zirconium niobium nitride (Zr$_{3}$NbN$_{2}$) [No. 38] | PET-MAD-S 1.6 (machine-learned potential) | average volume per atom: 15 A^3/atom